Calculated properties

* HoIrSi3 (I4mm), electrons: r2SCAN with spin–orbit coupling (remark: The undoped crystal's own electrons and holes change the coefficient by 10 μV/K or more up to 10²¹ per cm³ at 300 K, up to 10²¹ at 600 K and up to 10²¹ at 900 K, and the second set's often at heavier doping and lower temperature too. Those values, of which some even have their sign reversed, hang on the overlap, and on giving electrons and holes the same relaxation time. In the DFT code and without spin-orbit coupling, HSE06 gives these bands no gap) absolute Seebeck coefficient S(T = 900 K) at doping level N = 1e+18 cm⁻³ 4 μV K⁻¹, absolute Seebeck coefficient S(T = 900 K) at doping level N = 1e+19 cm⁻³ 4 μV K⁻¹, absolute Seebeck coefficient S(T = 900 K) at doping level N = 1e+20 cm⁻³ 4 μV K⁻¹, absolute Seebeck coefficient S(T = 900 K) at doping level N = 1e+21 cm⁻³ 3 μV K⁻¹
* rhombohedral magnesium zinc selenide (MgZnSe₂) (R3m, rhombohedral), (0001)-plane biaxial strain: +1.5%: r2SCAN meta-GGA orientation-averaged phonon thermal conductivity at 300 K 11.73 W/(m·K), phonon thermal conductivity perpendicular to the c-axis at 300 K 12.17 W/(m·K), c-axis phonon thermal conductivity κph at T = 300 K 10.86 W/(m·K), mean phonon thermal conductivity κph at 300 K, excluding phonon-isotope scattering 12.42 W/(m·K)
* orthorhombic magnesium hafnium oxide (MgHf₂O₅) (Cmcm, orthorhombic), (001) surface plane, d_slab = 10.4 Å: LAK (remark: doubtful: it includes the strain energy of another functional's geometry) surface energy σ 1.88 J/m^2
* tetragonal ZrIn₂Al intermetallic (I4̄m2, tetragonal): r2SCAN meta-GGA Zr 4d PDOS at EF (states/eV/Zr atom) 0.81, In 5s PDOS at EF (states/eV/In atom) 0.020, In 5p PDOS at EF (states/eV/In atom) 0.13, Al 3p PDOS at EF (states/eV/Al atom) 0.16
* alpha-aluminum(III) oxide, Ti substitutional on Al complexed with a H interstitial: HSE06 hybrid DFT E(+2/+1) - E_VBM 3.54 eV, E_CBM - E(+2/+1) 4.56 eV, E(+1/0) - E_VBM 4.18 eV, E_CBM - E(+1/0) 3.93 eV, E(0/−1) - E_VBM 5.56 eV, E_CBM - E(0/−1) 2.54 eV
* orthorhombic CoIn₂TeO₈ (Cmmm, orthorhombic): HSE06 hybrid DFT calculated lowest direct bandgap 0.52 eV
* rhombohedral barium zirconium arsenide (BaZrAs₂) (R3̄m, rhombohedral): r2SCAN+rVV10 formation energy from the elements -1.34 eV per atom
* monoclinic yttrium nickel iron oxide (Y₂NiFeO₆) (P2₁/c, monoclinic): HSE06 hybrid DFT calculated Eg (one spin channel) 3.72 eV
* tetragonal Ti₂CoNi intermetallic (P4/mmm, tetragonal): r2SCAN with spin–orbit coupling Co orbital moment for magnetization along the b axis 0.042 μ_B, Ti orbital moment for magnetization along the a axis 0.003 μ_B, Co orbital moment for magnetization along the a axis 0.042 μ_B
* orthorhombic yttrium iridium silicide (Y₂IrSi₃) (Fmmm, orthorhombic): r2SCAN meta-GGA mean imaginary part of the interband dielectric function from 800 to 2500 nm 21
* Na2CeTbSe4 (P2/m): r2SCAN+rVV10 (remark: 4f levels left out) formation energy relative to the convex hull 5 meV/atom, calculated density 5.21 g/cm^3, net magnetisation (Tb-4f moments not included) 1 μB per formula unit
* orthorhombic scandium platinum oxide (Sc₃PtO) (Cmcm, orthorhombic): r2SCAN meta-GGA stiffness matrix element C44 54.1 GPa, stiffness matrix element C55 74.8 GPa, stiffness matrix element C66 72.4 GPa